At the r2SCAN level, BaGdSb [P4/nmm] shows a magnetic moment of 8.93 μB per formula unit.

At the r2SCAN level, BaLaMgAuO<sub>6</sub> [R3] shows a magnetic moment of 0.00 μB per formula unit.

At the r2SCAN level, Li<sub>2</sub>MgTl [Fm-3m] shows a magnetic moment of 0.00 μB per formula unit.

At the r²SCAN+rVV10 level, iron diantimonide (FeSb<sub>2</sub>) [Pnnm] shows a magnetic moment of 0.00 μB per formula unit.

According to r2SCAN, NpAl<sub>3</sub> [Pm-3m] has a magnetic moment of 0.00 μB per formula unit.

According to revTPSS, calcite-type vanadium borate has a magnetic moment of 2.0 μB per formula unit.

At the PBE level, RuRhCo<sub>2</sub> [P3m1] (remark: another spin order may be lower) shows a magnetic moment of 3.00 μB per formula unit.

According to r²SCAN+rVV10, As2Se2S [C2/m] has a magnetic moment of 0.00 μB per formula unit.

At the MS0 level, RuPd<sub>3</sub>Ge<sub>2</sub>Si<sub>2</sub> [P4mm] (remark: another spin order may be lower) shows a magnetic moment of 0.58 μB per formula unit.

At the r2SCAN level, Be<sub>5</sub>Te<sub>3</sub>Se<sub>2</sub> [I-4m2] shows a magnetic moment of 0.00 μB per formula unit.

According to PBEsol, UAsTe [P4/nmm] has a magnetic moment of 2.22 μB per formula unit.

According to r2SCAN, Pt<sub>5</sub>NiAs [P4/mmm] has a magnetic moment of 0.00 μB per formula unit.

At the optB86b-vdW level, VMn<sub>2</sub>Al<sub>5</sub> [I4/mmm] shows a magnetic moment of 4.05 μB per formula unit.

At the r2SCAN level, Na<sub>2</sub>LaFe<sub>3</sub>O<sub>9</sub> [P-3m1] shows a magnetic moment of 11.06 μB per formula unit.

According to r²SCAN+U, LiMn<sub>3</sub>(HSeO<sub>3</sub>)<sub>6</sub>(SeO<sub>3</sub>)<sub>2</sub> [R-3] has a magnetic moment of 12.00 μB per formula unit.

According to r²SCAN+U+rVV10, manganese(II) chloride (MnCl<sub>2</sub>) [Pnma] has a magnetic moment of 0.00 μB per formula unit.